Calculated properties

Ca4BiS2I (I4/mmm) / MS-PBEl / volume of the conventional unit cell: 478.3 Å³ / number of atoms in the cell: 16 / volume per atom: 29.89 Å³
Al3B2Sb5 (Imm2) / r²SCAN / unit cell volume (20 atoms): 491.2 Å³